Calculated properties

[r2SCAN meta-GGA] Co₃Ga₂Al [#123], (001) slab, outermost layer a half-occupied layer of Ga, subsurface Co and Ga: electron work function = 4.4 eV
[HSE06+D3(BJ)] NbSn2PtSe8 [P2/m]: DOS within ~0.4 eV of E_F = 0.182 states/eV per atom
[HSE06 hybrid DFT] CuB₀.₆₄₃Al₀.₃₅₇Se₂ [#122], randomly mixed alloy: calculated E_gap with SO coupling = 2.54 eV
[r2SCAN meta-GGA] P₂TeS₈ [#12]: r2SCAN-calculated gap in the absence of spin-orbit effects = 1.05 eV
[MS0] Pd₂Si₃ [#194]: DOS within ~0.2 eV of E_F = 0.252 states/eV per atom
[Stillinger-Weber (force field)] Zn2STe [P3m1], +2% uniaxial strain along [11-20]: lowest zone-center optical phonon frequency (negative if imaginary) = 49.36 cm-1
[r2SCAN meta-GGA] SrCu2O2 [I41/amd], neutral Cu vacancy, Cu-rich: unrelaxed defect formation energy = 1.40 eV
[r²SCAN with HSE06 band edges] Rb2Cu2TiS4 [P42/mcm], Al on Ti's site (remark: further charges may be stable): no. of unpaired e⁻ (charge 0) = 1, no. of unpaired e⁻ (charge -1) = 0.00